tetragonal AlPSe4 (P-42c, No. 112) | r2SCAN+rVV10 | u_rms,∥c(Al, 298 K): 0.156 Å | √⟨u_⊥c²⟩ of Al at 298 K: 0.134 Å | u_rms,∥c(P, 298 K): 0.135 Å | √⟨u_⊥c²⟩ of P at 298 K: 0.122 Å | u_rms,∥c(Se, 298 K): 0.163 Å | √⟨u_⊥c²⟩ of Se at 298 K: 0.144 Å
tetragonal Ag12Au3Sn (P4/mmm, No. 123) | r²SCAN | G: 25.1 GPa | Young's modulus: 69.8 GPa | Poisson coefficient: 0.39 | crystal density: 11.8 g/cc | modulus of hydrostatic compression: 106 GPa | universal anisotropy: 1.5
hexagonal Sr2NiCuSb2 (P-6m2, No. 187), biaxial ε∥ = +2.4%, (0001) plane | r²SCAN | DOS within ~0.2 eV of EF: 0.681 states/eV per atom | E(ε) − E(0): 13.71 meV atom⁻¹ | average in-plane normal stress (+ tensile, − compressive): 3.289 GPa
monoclinic MoGeAs (C2/m, No. 12) | r²SCAN | bulk elastic modulus: 151 GPa
Ga5P3Te3 (Pmm2) | r2SCAN+rVV10 | B/G ratio: 1.58 | longitudinal sound velocity: 4.63 km/s | S-wave velocity VS: 2.71 km/s | mean acoustic wave velocity: 3.01 km/s | Debye temperature TD: 308 K | minimum lattice thermal conductivity: 0.66 W/m-K
orthorhombic GdSbTe3 (Pnma, No. 62), temperature: 300 | Boltzmann equation in r2SCAN+rVV10 (remark: without scattering by spins) | r²SCAN+rVV10 κl,avg at T = 300 K: 1.13 W/m-K | lattice thermal conductivity along the least conductive direction at 300 K (BTE, r2SCAN): 0.68 W/m-K | ratio of largest to smallest principal lattice thermal conductivity at 300 K from the phonon Boltzmann equation at the r²SCAN level: 2.57
hexagonal Y3NiSn5 (P-62m, No. 189) | r²SCAN | reflectance at 450 nm: 54 % | reflectance at 550 nm: 57 % | reflectance at 633 nm: 55 % | reflectance at 650 nm: 57 %
PbFCl-type NdSeF | r²SCAN | B/G ratio: 1.96 | longitudinal sound velocity: 4.82 km/s | S-wave velocity VS: 2.66 km/s | mean acoustic wave velocity: 2.96 km/s | Debye temperature TD: 327 K | minimum lattice thermal conductivity: 0.78 W/m-K
C14 Laves phase TiFe2 (P63/mmc), (0001) surface, ending in Fe over Ti and, on the other side, ending in Ti over 3 Fe | r²SCAN | mean surface energy γ: 2.80 J m-2 | mean direction-averaged surface stress (tensile positive): 1.6 N/m
orthorhombic La3Ga3Al8 (Immm, No. 71) | OFR2 | DOS within ~0.4 eV of EF: 0.344 states/eV per atom
monoclinic C4H10Cl2NOP (P21/c, No. 14) | r2SCAN+rVV10 | energy separation between the two highest valence bands: 0.00 eV
trigonal RbZnSbCl6 (P312, No. 149) | MS-B86bl | heat of formation: -1.12 eV atom⁻¹